DFT results

Calculations on alpha-molybdenum diboride [P6/mmm] with vdW-DF-cx yield a cell volume of 26.00 Å³, a number of formula units Z of 1 and a volume per atom of 8.665 Å³.

Calculations on ErBa2PO6 [Fm-3m] with GGA-PBEsol yield a unit cell volume of 505.4 Å³ and a number of atoms in the cell of 40.

Calculations on CoIrGe4 [P4/mmm] with r²SCAN yield a unit cell volume (Z = 1) of 95.50 Å³.

Calculations on SnRbCsF6 [P312] with SevenNet-l3i5 (machine-learned potential) yield a cell volume V of 225.2 Å³, a number of formula units Z of 1 and a volume per atom of 25.02 Å³.

With SevenNet-0+D3(BJ) (machine-learned potential), we obtain for CuI [R3m] a unit cell volume (hexagonal axes, Z = 12) of 634.9 Å³ and a volume per atom of 26.45 Å³.

With PET-MAD-S 1.6 (machine-learned potential), we obtain for ZnMgSe2 [P-4m2] a cell volume V of 97.89 Å³ and a number of formula units Z of 1.

With r²SCAN, we obtain for Ga2AgSr2 [C2/m] a unit cell volume (20 atoms) of 549.2 Å³.

With r²SCAN, we obtain for NbHfSi2 [R-3m] a cell volume V (hexagonal axes, Z = 3) of 215.3 Å³.

Calculations on Hf2ZrCN2 [P3m1] with r²SCAN yield a volume of the unit cell of 72.61 Å³ and a number of atoms in the cell of 6.

With GGA-PBE, we obtain for PdIrSi2 [Pmc2_1] a conventional cell volume of 118.3 Å³, a number of atoms in the cell of 8 and a volume per atom of 14.79 Å³.

Calculations on Ni2B [I4/mcm] with r²SCAN+D3 yield a cell volume V of 100.9 Å³ and a number of formula units Z of 4.

Calculations on Pb3SSeTe [I4mm] with RPBE yield a cell volume (Z = 2) of 396.7 Å³ and a volume per atom of 33.05 Å³.

Calculations on Sn7Mn2Y3 [Cmmm] with r²SCAN yield a cell volume (Z = 2) of 594.5 Å³.

Calculations on silica (SiO2) [Ima2] with rigid-ion Morse (force field) (remark: doubtful) yield a volume of the unit cell (24 atoms) of 455.2 Å³.

Calculations on Ga2NiMnSr [C2] with GGA-PBEsol yield a unit-cell volume (30 atoms) of 552.6 Å³.

With PET-OMAD-S (machine-learned potential), we obtain for Al3InAs4 [Pm] a volume of the unit cell of 192.9 Å³, a number of atoms in the cell of 8 and a volume per atom of 24.11 Å³.